{"formula": "Ba2ZnBiSb", "sg": "Cmc21", "xc": "r²SCAN with spin–orbit coupling", "remark": "The undoped crystal's own electrons and holes change the coefficient by 10 μV/K or more up to 10¹⁸ per cm³ at 300 K, up to 10¹⁹ at 600 K and up to 10¹⁹ at 900 K, and the second set's often at heavier doping and lower temperature too. Those values, of which some even have their sign reversed, hang on the gap, and on giving electrons and holes the same relaxation time. r2SCAN usually makes a gap too narrow. HSE06 gives these bands a gap of 0.25 eV", "undoped electrical conductivity over relaxation time along the c axis at room temperature [×10¹⁸ per Ω m s]": 0.033, "undoped electrical conductivity over relaxation time along the c axis at 600 K [×10¹⁸ per Ω m s]": 0.33, "undoped electrical conductivity over relaxation time along the c axis at 900 K [×10¹⁸ per Ω m s]": 0.94}
{"formula": "Ca3Al2Si4", "sg": "C2/m", "xc": "r2SCAN meta-GGA", "shear modulus of elasticity [GPa]": 40.6, "elastic modulus (E) [GPa]": 99.3, "lateral contraction ratio ν": 0.22, "ρ_calc [g/cm^3]": 2.48, "bulk modulus (K) [GPa]": 57.3, "universal anisotropy index A^U": 0.94}
{"formula": "La2CoO5", "sg": "P1", "xc": "r²SCAN+U", "conduction-band density-of-states effective mass [m0]": 2.4, "conduction band effective density of states Nc at room temperature [per cm³]": 9.3e+19, "CB1–CB2 separation within the CBM spin channel [eV]": 0.03, "effective mass (holes) [m0]": 5.7, "hole density-of-states effective mass [m0]": 6.7, "effective density of states for holes at room temperature [per cm³]": 4.4e+20}
{"formula": "CaZr2MoIn2", "sg": "P4/mmm", "case": "spin-orbit: if heavy", "xc": "r²SCAN with the coupling to phonons", "Sommerfeld coefficient γ (r2SCAN, SOC-corrected where applicable) [mJ/(mol K²)]": 12.16}
{"formula": "C3H4N6O", "sg": "P21/c", "xc": "r²SCAN+rVV10", "∂Eg/∂p [meV/GPa]": -45.1, "calculated volume deformation potential of the band gap aV [eV]": 0.70, "calculated direct band gap deformation potential ∂Eg,dir/∂ln V [eV]": 0.55, "bulk modulus (K) [GPa]": 15.5}
{"formula": "Cs2LiRhF6", "sg": "P-3m1", "case": "-1% strain applied along the [11-20] axis", "xc": "DD-r²SCANH", "calculated minimum direct band gap [eV]": 7.814}
{"formula": "Na2InUBr8", "sg": "P2/m", "xc": "r²SCAN+U", "V/N [Å³/atom]": 32.7}
{"formula": "Ba2HfSe4", "sg": "I4/mmm", "case": "+1.5% biaxial strain in the (001) plane, other dimensions held", "xc": "r2SCAN meta-GGA", "softest optical mode frequency at q = 0 (negative if unstable) [1/cm]": 25.16}
{"formula": "TiSi3C4", "sg": "P-4m2", "xc": "SevenNet-0 (machine-learned potential)", "softest optical mode frequency at q = 0 (negative if unstable) [1/cm]": 175.8}
{"formula": "B1 KH", "case": "V_H, chemical potentials set by the host's decomposition products", "xc": "r²SCAN with HSE06 band edges", "defect formation energy at the valence band maximum (q = +1) [eV]": -2.25, "defect formation energy at the valence band maximum (q = 0) [eV]": 0.54, "defect formation energy at the valence band maximum (q = -1) [eV]": 4.92}
{"formula": "ThSiSe", "sg": "I4/mmm", "case": "electrons", "xc": "HSE06 with spin–orbit coupling", "highest power factor normalised by the relaxation time at 600 K [×10¹⁰ W/(m K² s)]": 92}
{"formula": "ZrCu2Ni2Ga", "sg": "Imm2", "xc": "HSE06 hybrid DFT", "softest optical mode frequency at q = 0 (negative if unstable) [1/cm]": 52.35}
{"formula": "Ba2ZnAl7", "sg": "P-4m2", "xc": "revTPSS", "remark": "doubtful", "electronic density of states near the Fermi level (within about 0.2 eV) [states/eV per atom]": 0.304}
{"formula": "SnSiMn6Ge4", "sg": "P6/mmm", "xc": "MACE-MPA-0 (machine-learned potential)", "softest optical mode frequency at q = 0 (negative if unstable) [1/cm]": 51.06}
{"formula": "SrGa2O4", "sg": "P21/c", "case": "at 600 K", "xc": "r2SCAN meta-GGA", "a-axis phonon thermal conductivity κph [W/(m·K)]": 1.1, "lattice thermal conductivity κl in the b direction [W/(m·K)]": 1.1, "κph ∥ c [W/(m·K)]": 1.1}
{"formula": "ScZr3Pd12", "sg": "P4/mmm", "xc": "r2SCAN meta-GGA", "unscreened Drude plasma frequency ħω_p [eV]": 3.15, "minimum Drude plasma frequency over polarization directions [eV]": 2.81, "lowest volume plasmon energy Ep [eV]": 9.30, "interband transition threshold [eV]": 0.50, "absorptance averaged over the solar spectrum in the opaque limit [%]": 44, "T_vis of a 10 nm film [%]": 7}